Computed values

formula; symmetry; theory; remark; result
Zn2HfO4; Fd-3m; LDA; -; conventional cell volume (Z = 8) 622.6 Å³
Sr4H4I3Br; P4mm; r2SCAN+rVV10; -; conventional cell volume (Z = 1) 296.8 Å³
PdNiGeSi; Pmn21; GGA-PBE; -; conventional cell volume (8 atoms) 115.8 Å³
Li2GeBr4; Pnma; r2SCAN+rVV10; -; "conventional cell volume (Z = 4) 720.4 Å³; volume per atom 25.73 Å³"
K2CuCdF6; P4/mmm; r²SCAN; -; conventional cell volume (Z = 1) 148.8 Å³
lithium oxide; P42/mnm; GGA-PBEsol; -; "conventional cell volume 56.21 Å³; number of atoms in the cell 6"
ordered Zr0.5Ti0.5O2; I-4m2; AM05; -; "conventional cell volume 154.2 Å³; number of atoms in the cell 12; volume per atom 12.85 Å³"
MnRu4Ga3; R-3m; PET-OMat-S (machine-learned potential); not the ground state; conventional cell volume (hexagonal axes, Z = 3) 328.7 Å³
La6Co3Ag; P21/m; r²SCAN; -; "conventional cell volume (20 atoms) 560.2 Å³; volume per atom 28.01 Å³"
MgRuNi2C; P4/mmm; HSE06; -; conventional cell volume (Z = 1) 57.18 Å³
ordered Sn0.125Si0.875; Amm2; GFN1-xTB (tight binding); -; "conventional cell volume (16 atoms) 367.6 Å³; volume per atom 22.97 Å³"
Nb2S3; Pnma; r²SCAN; -; "conventional cell volume 736.4 Å³; number of formula units Z 8"
Ti2NiAs; P21/m; r²SCAN; -; "conventional cell volume 118.7 Å³; number of formula units Z 2"
magnesium tellurite; Pbca; r²SCAN; -; "conventional cell volume 582.0 Å³; number of atoms in the cell 40"
Li2Ni2TeO6; C2/m; PBE+U; -; conventional cell volume (Z = 2) 232.5 Å³
RbK2Br3; P-3m1; r²SCAN; -; conventional cell volume (6 atoms) 227.0 Å³
Al2SeS; P-6m2; PBE+D3(BJ); -; "conventional cell volume 183.2 Å³; number of formula units Z 2; volume per atom 22.90 Å³"
Yb3Si5; P-62m; r2SCAN+rVV10; -; conventional cell volume (Z = 1) 154.1 Å³
MnGaAm3S7; P63; r²SCAN; -; "conventional cell volume 526.3 Å³; number of atoms in the cell 24"
SnCSi; Imm2; r2SCAN+SOC; -; "conventional cell volume 205.5 Å³; number of formula units Z 4"
Au2PtSnO4; P-3m1; GGA-PBE; -; conventional cell volume (8 atoms) 124.0 Å³
BaAg2AlSe4; I-42m; r²SCAN; -; "conventional cell volume 416.8 Å³; number of formula units Z 2"
lithium hydride; Fm-3m; PET-MAD-S 1.6+D3(BJ) (machine-learned potential); -; "conventional cell volume 61.15 Å³; number of atoms in the cell 8"
Pd2CdAs; Cmcm; r²SCAN; -; conventional cell volume (16 atoms) 271.8 Å³